{"compound": "molybdenum oxide tribromide", "space_group": "P21/c", "method": "r²SCAN+U+rVV10", "Neel temperature [K]": 11, "mean field temperature [K]": 38, "Curie Weiss temperature [K]": 35, "magnon bandwidth [meV]": 37, "fastest magnon speed [km/s]": 1.5, "slowest magnon speed [km/s]": 0.77}
{"compound": "PrP", "space_group": "Fm-3m", "method": "HSE06", "undoped conductivity over relaxation time (300 K) [×10¹⁸ per Ω m s]": 49, "undoped conductivity over relaxation time (600 K) [×10¹⁸ per Ω m s]": 52, "undoped conductivity over relaxation time (900 K) [×10¹⁸ per Ω m s]": 55}
{"compound": "ordered Ta0.25Nb0.75Te2", "space_group": "P-6m2", "method": "r²SCAN+rVV10", "plasma frequency [eV]": 1.67, "rms Fermi velocity [×10⁵ m/s]": 2.53, "resistivity times mean free path [×10⁻¹⁶ Ω m²]": 47.6, "lowest plasma frequency [eV]": 0.38, "highest plasma frequency [eV]": 2.03, "resistivity times mean free path along best axis [×10⁻¹⁶ Ω m²]": 32.4}
{"compound": "CaSrSi", "space_group": "Pnma", "method": "r2SCAN", "nearest neighbours (Ca–Si) [Å]": 3.04, "nearest neighbours (Sr–Si) [Å]": 3.27}
{"compound": "RbCsS", "space_group": "F-43m", "method": "PET-MAD-S 1.6 (machine-learned potential)", "bulk modulus [GPa]": 16}
{"compound": "Al2AgTi", "space_group": "P4/mmm", "method": "r2SCAN", "permittivity at 633 nm (ε1)": 1.3, "permittivity at 633 nm (ε2)": 23}
{"compound": "amorphous Sb55Te40S5", "method": "r²SCAN with HSE06's shift", "remark": "a learned potential made the glass", "refractive index at 1550 nm": 5.297}
{"compound": "bismuth octaborate", "space_group": "P-1", "method": "r2SCAN", "hole mass (at 3° from the normal to the bc plane) [m_e]": 0.83, "hole mass (at 2° from b) [m_e]": 5.3}
{"compound": "Ga8RhSc2", "space_group": "P4/mmm", "method": "r2SCAN", "permittivity at 633 nm (ε1)": -2.5, "permittivity at 633 nm (ε2)": 33}
{"compound": "GaMgLa", "space_group": "P-62m", "system": "n-type conduction", "method": "r²SCAN + spin-orbit coupling", "remark": "The undoped crystal's own electrons and holes change the coefficient by 10 μV/K or more up to 10²¹ per cm³ at 300 K, up to 10²¹ at 600 K and up to 10²¹ at 900 K, and the second set's often at heavier doping and lower temperature too. Those values hang on the overlap, and on giving electrons and holes the same relaxation time. r2SCAN can close a real gap. HSE06 gives these bands no gap", "Seebeck coefficient at 900 K (doping 1e+18 per cm³) [μV/K]": -9, "Seebeck coefficient at 900 K (doping 1e+19 per cm³) [μV/K]": -10, "Seebeck coefficient at 900 K (doping 1e+20 per cm³) [μV/K]": -17, "Seebeck coefficient at 900 K (doping 1e+21 per cm³) [μV/K]": -60}
{"compound": "Co2Zn", "space_group": "I4/mmm", "method": "r2SCAN", "site moments (Co) [μB]": 1.91, "site moments (Zn) [μB]": -0.05}
{"compound": "InBiS2", "space_group": "R-3m", "system": "+0.8% biaxial strain in the (0001) plane", "method": "r2SCAN", "volume [Å³ per atom]": 26.1}